In the lab, Pd0.5Co0.5 (alloy) shows a band gap of 0 eV (metallic, no gap). orthorhombic CoPd (Cmcm) was studied in r2SCAN, where its calculated VBM–CBM gap equals 0.00 eV. tetragonal La₂MnPt₇P₃ (I4̄m2) was studied in r2SCAN, where its Mn spin moment magnitude (with SOC) equals 4.32 μB. Within r2SCAN, tetragonal Hf₁₀FeSb₅ (I422) is found to have an atomic volume of 20.9 Å³ per atom. Within r2SCAN, monoclinic MgBeS₂ (Cm) is found to have an E above hull of 82 meV per atom, an E_coh per atom of 4.22 eV per atom and a density of 2.22 g/cc.